Simulation summary

Q: What does DFT (PBEsol) give for Hf₈Pd (No. 139)?
A: The lowest Γ-point phonon frequency excluding acoustic modes (imaginary reported as negative) is 53.34 cm^-1.

Q: What does r2SCAN meta-GGA give for AgP2 (P21/c) (+2% biaxial strain in the (100) plane)?
A: The lowest Γ-point phonon frequency excluding acoustic modes (imaginary reported as negative) is 52.42 cm^-1.

Task: estimate the vdW-DF3-opt1 result for calcium difluoride (No. 225).
Answer: lowest Γ-point phonon frequency excluding acoustic modes (imaginary reported as negative) 261.7 cm^-1

Task: estimate the MACE-MPA-0 (machine-learned potential) result for LaZrBi (No. 129).
Answer: lowest Γ-point phonon frequency excluding acoustic modes (imaginary reported as negative) 49.27 cm^-1

Q: What does DFT (PBEsol) give for Li2S (Pnma) (-1.5% biaxial strain in the (100) plane, other dimensions held)?
A: The lowest Γ-point phonon frequency excluding acoustic modes (imaginary reported as negative) is 101.0 cm^-1, the average ε_∞ is 4.605 and the mean long-wavelength refractive index is 2.146.

Task: estimate the DFT (PBEsol) result for Ta₃NbC₂N₂ (No. 25).
Answer: lowest Γ-point phonon frequency excluding acoustic modes (imaginary reported as negative) 98.25 cm^-1, electron-phonon coupling parameter 0.690 and electron mean free path λ (300 K) 3.001 nm

Task: estimate the PET-OMat-S (machine-learned potential) result for InAl₃Se₂Te₄ (No. 44).
Answer: lowest Γ-point phonon frequency excluding acoustic modes (imaginary reported as negative) -115.9 cm^-1

Q: What does r2SCAN meta-GGA give for Be2ZnSe3 (Cc)?
A: The lowest Γ-point phonon frequency excluding acoustic modes (imaginary reported as negative) is 78.17 cm^-1, the average ε_∞ is 5.859 and the mean long-wavelength refractive index is 2.421.

Q: What does DFT (PBEsol) give for Mg3ZnO4 (Imm2) (at 4 GPa)?
A: The lowest Γ-point phonon frequency excluding acoustic modes (imaginary reported as negative) is 170.4 cm^-1, the κ_l,avg (300 K) is 27.57 W/(m·K) and the mean κ_lat of the monoisotopic crystal at T = 300 K is 28.64 W/(m·K).

Task: estimate the DFT (PBEsol) result for MgCo₅ (No. 189) (fixed MgRh₅ cell) (remark: doubtful: a control may not isolate what it is meant to, or may not be quite as described).
Answer: lowest Γ-point phonon frequency excluding acoustic modes (imaginary reported as negative) 35.89 cm^-1

Task: estimate the r2SCAN meta-GGA result for BaSrHf₂O₆ (No. 146) (shear strain of +2.25% between the [0001] and [11-20] directions).
Answer: lowest Γ-point phonon frequency excluding acoustic modes (imaginary reported as negative) 103.0 cm^-1, average ε_∞ 3.733 and mean long-wavelength refractive index 1.932

Task: estimate the PET-MAD-S 1.6 (machine-learned potential) result for MgCd₃Se₂Te₂ (No. 38).
Answer: lowest Γ-point phonon frequency excluding acoustic modes (imaginary reported as negative) 30.66 cm^-1, κ_l,avg (300 K) 4.092 W/(m·K) and mean κ_lat of the monoisotopic crystal at T = 300 K 4.171 W/(m·K)